First-principles data

We ran PBEsol+DMFT on hexagonal Cr3Ge (space group P6_3/mmc) and found that its Sommerfeld parameter γ is 12.048 mJ/(mol K²).

When V2Ta4C3N3 (space group P3m1) (on the lattice of V2W4C3N3) is calculated with PBEsol+DMFT, the Sommerfeld parameter γ is 19.40 mJ/(mol K²).

We ran PBEsol+DMFT on tetragonal Mg2Rh4GaSi (space group P4/mmm) and found that its Sommerfeld parameter γ is 3.728 mJ/(mol K²).

When Y2Mo2O7 pyrochlore (under uniaxial strain of +1.6% in the [001] direction) is calculated with PBEsol+DMFT, the Sommerfeld parameter γ is 130.7 mJ/(mol K²).

We ran PBEsol+DMFT on trigonal ordered Ta0.5Nb0.5MoC (space group P3m1) and found that its Sommerfeld parameter γ is 2.748 mJ/(mol K²).

We ran PBEsol+DMFT on Pt2Ni (space group C2/m) and found that its Sommerfeld parameter γ is 16.938 mJ/(mol K²).

We ran PBEsol+DMFT on a (0001)-oriented film of Ti6Al2O (slab thickness of about 9 Å, indexed in the ordered cell, Ti atoms nearest the surface replaced with Zr) and found that its Sommerfeld parameter γ is 26.973 mJ/(mol K²).

When tetragonal Y2RuNi (space group P4/mmm) is calculated with PBEsol+DMFT, the Sommerfeld parameter γ is 4.252 mJ/(mol K²).